DFT results

mBEEF predicts that CdAl4N4Te (space group R3m, #160) has a cell volume (hexagonal axes) of 436.2 Å³ and a number of formula units Z of 3.
MACE-MPA-0+D3(BJ) (machine-learned potential) gives ScLuO3 (space group R32, #155) a unit cell volume (hexagonal axes, 30 atoms) of 376.2 Å³.